{"formula": "RuCoMgP2", "sg": "I-4m2, #119", "xc": "r²SCAN", "average QTAIM charge of Mg [e]": 1.67, "average QTAIM charge of Co [e]": -0.03, "average QTAIM charge of Ru [e]": -0.45, "average QTAIM charge of P [e]": -0.59}
{"formula": "Ag3NSeO3", "sg": "R3c, #161", "xc": "r²SCAN", "average QTAIM charge of Ag [e]": 0.60, "average QTAIM charge of N [e]": -1.18, "average QTAIM charge of Se [e]": 2.66, "average QTAIM charge of O [e]": -1.10}
{"formula": "LaRaLiS3", "sg": "Pnma, #62", "xc": "r2SCAN+rVV10", "average QTAIM charge of Li [e]": 0.87, "average QTAIM charge of Ra [e]": 1.53, "average QTAIM charge of La [e]": 1.91, "average QTAIM charge of S [e]": -1.44}
{"formula": "Ta2V3Ir", "sg": "P63/mmc", "xc": "r²SCAN", "average QTAIM charge of Ta [e]": 0.72, "average QTAIM charge of V [e]": 0.34, "average QTAIM charge of Ir [e]": -2.45}